Calculated properties

## Mg2Fe10As3P (No. 5)
HSEsol results
remark: another spin order may be lower
total magnetic moment: 25.76 μB per formula unit

## MoMn2Ga (Fm-3m)
GGA-PBEsol results
magnetic moment: 0.97 μB per formula unit

## Tm6MgSb2 (No. 189)
r²SCAN results
remark: 4f moments left out; the magnetic order is undecided
net magnetic moment: 0.05 μB/formula unit

## K2CuCr2O8·2H2O (No. 2)
r²SCAN results
magnetic moment: 0.00 μB/formula unit

## FePt (Fddd)
LAK results
remark: another spin order may be lower
magnetic moment: 3.62 μB per formula unit

## H4MnO2F2 (No. 12)
r2SCAN+rVV10 results
remark: other calculations of this phase find no net moment
magnetic moment per formula unit: 5.00 μB

## Al20Si4P15 (No. 119)
r²SCAN results
total magnetic moment: 0.00 μB/formula unit

## Co4PdPt2Mn2 (C2/m)
r²SCAN results
remark: another spin order may be lower
total spin moment: 15.93 μB per formula unit

## MnZn3 (Pm-3m)
LDA results
remark: not the ground state
magnetic moment per formula unit: 1.69 μB

## Sc4CS3 (No. 139)
r²SCAN results
net magnetic moment: 0.00 μB/formula unit

## Ge2Cl3F (P-1)
r2SCAN+rVV10 results
total spin moment per formula unit: 0.00 μB

## titanium sesquioxide (Ti2O3) (No. 71)
r2SCAN+U results
total magnetic moment per formula unit: 0.00 μ_B

## RbCr3P5O19 (No. 8)
PBE+U results
remark: another spin order may be lower
total spin moment per formula unit: 5.99 μB

## wurtzite magnesium telluride (No. 186)
r2SCAN+rVV10 results
magnetic moment: 0.00 μB/formula unit

## Rh2Si (No. 62)
AM05 results
magnetic moment per formula unit: 0.00 μB

## Ga5C4 (No. 194)
r²SCAN results
magnetic moment: 0.00 μB per formula unit

## Li2GaAlO4 (No. 4)
r2SCAN+rVV10 results
magnetic moment: 0.00 μB/formula unit

## TiNi2Ru (No. 123)
r²SCAN results
total magnetic moment: 1.25 μB/formula unit

## WFe4Al3 (Im-3m)
r²SCAN results
remark: the magnetic order is undecided
magnetic moment: 0.8 μB/formula unit

## WCoSi (Cmcm)
r2SCAN+rVV10 results
total magnetic moment per formula unit: 0.00 μB

## UZr2N3 (Pnma)
r²SCAN results
total magnetic moment: 0.00 μB per formula unit

## Fe2Co3 (No. 166)
r²SCAN results
magnetic moment: 11.36 μB/formula unit

## LiSrN2 (No. 38)
r²SCAN results
remark: the magnetic order is undecided
net magnetic moment: 0.00 μB/formula unit

## NaCrTiO4 (No. 11)
r²SCAN results
total magnetic moment: 0.00 μB per formula unit

## sodium aluminium sulfate (NaAl(SO4)2) (No. 12)
r2SCAN+rVV10 results
net moment: 0.00 μB/formula unit

## V2Pd5Pt (No. 139)
r²SCAN results
remark: not the ground state
magnetic moment: 2.76 μB/formula unit

## NiHg7As8P8 (No. 1)
r2SCAN+rVV10 results
magnetic moment: 0.00 μB per formula unit

## Sr2NiRh3O8 (No. 166)
r²SCAN results
total spin moment: 0.00 μB/formula unit

## Ti5Ni8Al3 (Pm-3m)
r²SCAN results
magnetic moment: 0.00 μB/formula unit

## CdMn5S6 (No. 12)
GGA-PBE results
remark: not the ground state
net moment per formula unit: 22.43 μB

## Cd3Ti5N4 (P63/mmc)
r²SCAN results
net magnetic moment: 0.00 μB per formula unit

## Y2ThSbO4 (No. 123)
r2SCAN+rVV10 results
magnetic moment per formula unit: 0.00 μB